Calculated properties

- NiCu7Sr16O28 (space group P1): r²SCAN+U conventional cell volume (52 atoms) 720.7 Å³, volume per atom 13.86 Å³
- CoKF5 (space group P4/m): r²SCAN+U cell volume V 102.4 Å³, number of atoms in the cell 7
- GaZnMn2 (space group P4/mmm): DFT-r2SCAN unit-cell volume (Z = 1) 56.96 Å³, volume per atom 14.24 Å³
- AlScSe3 (space group C2/m): rev-vdW-DF2 cell volume V 498.2 Å³, number of formula units Z 4